Simulation summary

Formula & Symmetry & Theory & Weight of the conductivity under 0.5 eV by DMFT, as a share of the bands' [%] & Daylight transmittance of a 10 nm film by DMFT [%] & Solar absorptance of a metal's flat surface by DMFT [%] & Absorption coefficient at 633 nm by DMFT [per μm] & Reflectance at 633 nm by DMFT [%] & Paramagnet's gap in DMFT's optics [eV] \\
\hline
Sc$_{8}$Hf$_{3}$TaN$_{12}$ & P6$_{3}$/mmc & r2SCAN+DMFT at 600 K with no U on the anions & 100 & 67 & 54 & 27.9 & 28 & 0.0 \\